First-principles data

[r2SCAN+U+rVV10] Cl6 Cu2 Hg1 Na1 (C2/c, #15): nearest neighbours (Cu–Cl) = 2.25 Å, nearest neighbours (Hg–Cl) = 2.45 Å, nearest neighbours (Na–Cl) = 2.69 Å
[r2SCAN+rVV10] Cl8 Ga3 K1 (C2/m, #12): nearest neighbours (Ga–Cl) = 2.17 Å, nearest neighbours (K–Cl) = 3.16 Å
[r2SCAN+rVV10] C20H20AgF6N4P (I-4): nearest neighbours (C–H) = 1.08 Å, nearest neighbours (C–N) = 1.34 Å, nearest neighbours (P–F) = 1.61 Å, nearest neighbours (Ag–N) = 2.31 Å
[r²SCAN] RbNa2PbF8 (P2/m): nearest neighbours (F–F) = 1.95 Å, nearest neighbours (Pb–F) = 2.07 Å, nearest neighbours (Na–F) = 2.24 Å, nearest neighbours (Rb–F) = 2.79 Å
[r²SCAN] B2 Co2 Nb1 (I4/mmm, #139): nearest neighbours (B–B) = 1.85 Å, nearest neighbours (Co–B) = 2.06 Å, nearest neighbours (Nb–B) = 2.55 Å
[r2SCAN+rVV10] Br6 Pb2 Sr1 (C2/m, #12): nearest neighbours (Pb–Br) = 2.94 Å, nearest neighbours (Sr–Br) = 3.05 Å
[r2SCAN+U] Ge2 O13 Rb3 U3 (P6̄2c, #190): nearest neighbours (Ge–O) = 1.74 Å, nearest neighbours (U–O) = 2.12 Å, nearest neighbours (Rb–O) = 3.01 Å
[r²SCAN] Si1 Y1 Zn1 (I4₁md, #109): nearest neighbours (Zn–Si) = 2.35 Å, nearest neighbours (Y–Zn) = 3.11 Å
[r2SCAN+U] Mo1 Nd3 O7 (P2₁2₁2₁, #19): nearest neighbours (Mo–O) = 1.85 Å, nearest neighbours (Nd–O) = 2.30 Å
[r²SCAN] Y2NiIrAl (Imm2): nearest neighbours (Ni–Al) = 2.50 Å, nearest neighbours (Ir–Al) = 2.58 Å, nearest neighbours (Y–Ni) = 2.90 Å
[r²SCAN] B1 Hf1 Mn11 (P1, #1): nearest neighbours (Mn–B) = 2.18 Å, nearest neighbours (Mn–Mn) = 2.36 Å, nearest neighbours (Hf–B) = 2.64 Å
[r2SCAN+U] Li4TaVO6 (C2): nearest neighbours (Ta–O) = 1.96 Å, nearest neighbours (V–O) = 1.98 Å, nearest neighbours (Li–O) = 2.09 Å
[r2SCAN+rVV10] K4 S4 Ti1 (P4₂/nmc, #137): nearest neighbours (Ti–S) = 2.27 Å, nearest neighbours (K–S) = 3.19 Å
[r²SCAN] K1 Li3 Pa4 S12 (Im3̄, #204): nearest neighbours (Li–S) = 2.61 Å, nearest neighbours (Pa–S) = 2.64 Å, nearest neighbours (K–S) = 3.52 Å
[r²SCAN] Ag1 Ga1 Sr2 (P2₁/m, #11): nearest neighbours (Ag–Ga) = 2.68 Å, nearest neighbours (Sr–Ag) = 3.21 Å
[r²SCAN] Al1 Ga2 Sc2 (Fdd2, #43): nearest neighbours (Ga–Al) = 2.57 Å, nearest neighbours (Sc–Ga) = 2.84 Å
[r2SCAN+U] Ra4AcMn3O12 (R-3m): nearest neighbours (Mn–O) = 1.82 Å, nearest neighbours (Ac–O) = 2.41 Å, nearest neighbours (Ra–O) = 2.84 Å
[r²SCAN] Li3Nd2YSe6 (C2/m): nearest neighbours (Li–Se) = 2.82 Å, nearest neighbours (Y–Se) = 2.87 Å, nearest neighbours (Nd–Se) = 2.95 Å
[r2SCAN+rVV10] C₁₂H₂₄Cl₂CuN₄O₁₈Sr₂ (P1̄, #2): nearest neighbours (O–H) = 0.97 Å, nearest neighbours (C–H) = 1.08 Å, nearest neighbours (C–O) = 1.24 Å, nearest neighbours (C–N) = 1.33 Å, nearest neighbours (Cu–O) = 1.97 Å, nearest neighbours (H–Cl) = 2.08 Å
[r²SCAN] MgPdAuGa (Pmmm): nearest neighbours (Mg–Au) = 2.75 Å, nearest neighbours (Pd–Ga) = 2.75 Å
[r²SCAN] Mn2 Pt9 Zr1 (P4/mmm, #123): nearest neighbours (Mn–Pt) = 2.75 Å, nearest neighbours (Pt–Pt) = 2.77 Å, nearest neighbours (Zr–Pt) = 2.80 Å
[r2SCAN+rVV10] As4 Pa1 Pu2 Th1 (P2/m, #10): nearest neighbours (Pa–As) = 2.89 Å, nearest neighbours (Pu–As) = 2.92 Å, nearest neighbours (Th–As) = 2.96 Å
[r²SCAN] Ag2 In2 La1 Mg1 (P3̄m1, #164): nearest neighbours (Ag–In) = 2.75 Å, nearest neighbours (Mg–Ag) = 3.02 Å, nearest neighbours (La–In) = 3.39 Å
[r2SCAN+rVV10] Ca1 Cl8 Sn3 (R3̄m, #166): nearest neighbours (Ca–Cl) = 2.76 Å, nearest neighbours (Sn–Cl) = 2.85 Å